* CsKAu$_{2}$Se$_{2}$ (Amm2, no. 38): r2SCAN unit cell volume 409.2 Å³, number of formula units Z 2
* NaAgCl2 (R-3m): LAK unit cell volume (hexagonal axes, Z = 3) 267.2 Å³
* Ba$_{5}$CAs$_{2}$ (I4$_{1}$/a, no. 88): r2SCAN cell volume 6022 Å³, number of formula units Z 16
* TiIr$_{2}$Ga (P4/mmm, no. 123): PBEsol volume of the conventional unit cell (Z = 1) 56.75 Å³, volume per atom 14.19 Å³
* V$_{2}$Ru (P-3m1, no. 164): PBEsol unit-cell volume 77.75 Å³, number of formula units Z 2
* YTiIr2Al (I-4m2): MACE-MPA-0 (machine-learned potential) cell volume V (10 atoms) 186.4 Å³, volume per atom 18.64 Å³
* BaRhBi (C2/m, no. 12): r2SCAN unit cell volume (Z = 4) 363.7 Å³
* Ba$_{6}$PtSnO$_{2}$ (P4/mmm, no. 123): LDA cell volume V (Z = 1) 295.5 Å³, volume per atom 29.55 Å³
* Fe6CoRh4Ga (P2/m): r2SCAN cell volume V (12 atoms) 154.7 Å³
* Li$_{4}$Ag$_{2}$ZnGe (R3m, no. 160): MACE-MPA-0 (machine-learned potential) volume of the unit cell (hexagonal axes, Z = 3) 375.6 Å³, volume per atom 15.65 Å³
* CaCl$_{2}$F$_{8}$ (P4/mcc, no. 124): r²SCAN+rVV10 conventional cell volume 331.1 Å³, number of atoms in the cell 22
* Sc$_{2}$Ni$_{2}$N$_{3}$Br$_{3}$ (P-6m2, no. 187): PBE unit cell volume 168.6 Å³, number of atoms in the cell 10, volume per atom 16.86 Å³